Calculated properties

r²SCAN gives La₂Pt₉Ga [Cmmm] an imaginary part of the interband dielectric function at 0.5 eV of 72, an imaginary part of the interband dielectric function at 0.75 eV of 53, an imaginary part of the interband dielectric function at 1 eV of 43, an imaginary part of the interband dielectric function at 1.25 eV of 42, an imaginary part of the interband dielectric function at 1.5 eV of 34 and an imaginary part of the interband dielectric function at 2 eV of 26.
r²SCAN predicts that Pt2AlSn4 [R-3m] has an average imaginary part of the interband relative permittivity (800–2500 nm) of 44.
r²SCAN predicts that MgHfCu₂ [Fm3̄m] has a density of electronic states at ε_F of 0.40 per eV per atom.
PET-OMAD-S (machine-learned potential) gives AuSbSn [F4̄3m] a min. optical phonon freq. at Γ (imag. as negative) of 91.65 cm^-1.
r²SCAN predicts that Ca₄P₆O₁₉ [P1̄] has an ε_∞ of 2.59, an ionic dielectric constant of 5.49, a RI of 1.61, a n_max − n_min of 0.013, a below-bandgap Fresnel reflectance of 0.054 and an optical polarizability of 30.8 Å³ per formula unit.
HSE06 gives the (110) surface of TiMnPtAl [F-43m] (8.5 Å film) a maximum site-projected spin moment of 4.420 μB.
r2SCAN+rVV10 predicts that Rb₃Mg₂Cl₇ [I4/mmm] has a Rb 4p electron count per atom (filled states) of 6.0, an occupied Rb 4p band centre relative to the VBM of -8.48 eV, a Cl 3p electron count per atom (filled states) of 5.8 and an occupied Cl 3p band centre relative to the VBM of -1.25 eV.
r2SCAN+rVV10 gives CeSI [Pbca] (at 600 K) a phonon frequency at which cumulative κ_lat reaches 50% of the total of 38 cm^-1 and a phonon frequency at which cumulative κ_lat reaches 90% of the total of 204 cm^-1.
LDA gives InGaB₂N₄ [Amm2] (+3.6% [010] uniaxial strain) a V/N of 9.2 Å3/atom.
r2SCAN+rVV10 gives Sr4GeTe5 [I4] a constant-volume specific heat capacity at 298 K of 0.230 kJ/(kg K).
r2SCAN+rVV10 predicts that Cs₃TlBr₄ [P2/c] has a Cs 5p electron count per atom (filled states) of 6.0, an occupied Cs 5p band centre relative to the VBM of -6.85 eV, a Tl 6s electron count per atom (filled states) of 2.0, an occupied Tl 6s band centre relative to the VBM of -3.28 eV, a Tl 6p electron count per atom (filled states) of 0.8 and a Br 4p electron count per atom (filled states) of 5.7.
RPA+ on HSE06's orbitals predicts that Ta migration by the interstitial mechanism in Si (diamond-cubic, charge 0, unpaired electrons: 1) (remark: If the spin changes on the way, to 3 unpaired electrons, the barrier in r2SCAN could be as low as 2.43 eV; If the spin changes on the way, to 3 unpaired electrons, the barrier in HSE06 could be as low as 2.36 eV; HSE06's own value at that k-point differs by 0.44 eV from that with the cell's usual sampling, so the defect's levels disperse or its state differs; The program warned of gap_may_close) has a migration energy for three-dimensional diffusion of 2.63 eV.
r²SCAN gives Fe₂OsIr [Fm3̄m] a maximum magnetic moment on an individual atom of 3.19 μB, a saturation magnetization of 0.00 T, an absolute DOS spin polarization at E_F of 0.00 % and a FM stabilisation energy against the most favourable competing order of -234 meV per magnetic atom.
r2SCAN and r2SCAN+rVV10 predicts that indium(II) telluride [P6̄m2] has an ε_∞ of 8.55, an ionic dielectric constant of 2.17, a RI of 2.92, a n_max − n_min of 0.110, a below-bandgap Fresnel reflectance of 0.240 and an optical polarizability of 12.2 Å³ per formula unit.
r2SCAN+rVV10 predicts that CsTl2SbBr6 [R3] has a V_zz at the Cs nucleus of 5.79 ×10²¹ V/m², a quadrupole asymmetry parameter for cesium of 0.00, a modulus of the cesium nuclear quadrupole coupling e²Qq/h of 0.480 MHz, a highest-frequency Cs NQR line of 0.103 MHz, a V_zz at the Sb nucleus of -0.42 ×10²¹ V/m² and a quadrupole asymmetry parameter for antimony of 0.00.
r²SCAN predicts that NbSnSb [Fddd] has a worst-axis ρ_0λ of 39.0 ×10⁻¹⁶ Ω m².
PBEsol predicts that ScZrW4 [F-43m] has a V/N of 18.0 Å3/atom.
r2SCAN+U+rVV10 shifted to the HSE06 gap gives Na₂NiBr₄ [Cmmm] a n_∞ of 1.79, an ε_∞ of 3.20, a refractive index at 589 nm of 1.83, a birefringence Δn at long wavelengths of 0.040, a birefringence Δn at 589 nm of 0.049 and an Abbe number V_d of 25.
GW (G0W0@HSE06) predicts that SiSn [I4̄] (biaxially strained by -1.6% in the (001) plane) has a calculated band-gap energy of 0.82 eV.
r2SCAN+rVV10 predicts that CsAcGeS₄ [P2₁/m] has a m_e* (DOS) of 0.89 m_e, a conduction band effective density of states N_c at 300 K of 2.1e+19 cm^-3, an energy offset of the second conduction band from the first of 0.34 eV, a hole effective mass of 0.79 m_e, a density-of-states mass m_d* for holes of 2.3 m_e and an effective density of states in the valence band at 300 K of 8.9e+19 cm^-3.
r2SCAN+U predicts that RbNiFeF₆ [P312] has a ΔE_hull of 19 meV per atom and a crystallographic density D_x of 3.53 g/cm3.
HSE06 gives Mo₂SiGe [Pmmm] (remark: without LO-TO splitting) an ω_max(Γ) of 372 cm^-1.
r2SCAN0 predicts that substitutional Hf on the Y site (8-fold site) in Y₃SbO₇ [Cmcm] (site fraction 1/12) has a calculated largest spacing between adjacent energy levels near the Fermi level of 3.532 eV, a calculated energy gap between occupied and unoccupied states of 1.738 eV, a total spin moment m_s of the cell of 1 μB and a maximum site-projected spin moment of 0.213 μB.
r²SCAN gives Ag4SiO4 [P42/n] (at 300 K) a median phonon mean free path for heat conduction of 3.0 nm and a median group velocity of heat-carrying phonons of 1.4 km s⁻¹.